Formula	Space group	Method	Softest optical mode frequency at q = 0 (negative if unstable) [cm-1]
ScPd2Ga4	#166	MACE-MPA-0 (machine-learned potential)	68.15
PtIrAl2	#119	SevenNet-l3i5 (machine-learned potential)	60.68